Simulation summary

r²SCAN0 gives Ba9Ca17MgO27 (P3m1) a net magnetic moment of 0.00 μB/formula unit. DFT (r2SCAN) predicts that Ca7NbSi2N9 (P21/m) has a net magnetic moment of 0.00 μB/formula unit. r²SCAN+rVV10 gives CrTiO4 (Cmmm) a net magnetic moment of 2.00 μB/formula unit. DFT (r2SCAN) gives Sr6Ce2O9 (C2/m) (remark: the magnetic order is undecided) a net magnetic moment of 2.00 μB/formula unit. SOGGA11 gives MnNi2P (P4/mmm) a net magnetic moment of 0.00 μB/formula unit. DFT-PBEsol predicts that Ru2CoNi (R-3m) (remark: another spin order may be lower) has a net magnetic moment of 1.05 μB/formula unit. DFT (r2SCAN) gives CdCoS2 (R3m) (remark: other calculations of this phase find no net moment) a net magnetic moment of 2.91 μB/formula unit. DFT (r2SCAN) predicts that PuNi3-type ThFe3 (R-3m) has a net magnetic moment of 6.53 μB/formula unit. AM05 predicts that HfZrMo2O8 (C222) (remark: another spin order may be lower) has a net magnetic moment of 3.49 μB/formula unit. DFT-PBEsol predicts that NiBe3Al2 (P63/mmc) has a net magnetic moment of 0.00 μB/formula unit. r²SCAN+D4 predicts that S8O (Cm) has a net magnetic moment of 0.00 μB/formula unit. DFT (r2SCAN) predicts that RuGe2 (I4/mmm) (remark: another spin order may be lower) has a net magnetic moment of 0.76 μB/formula unit.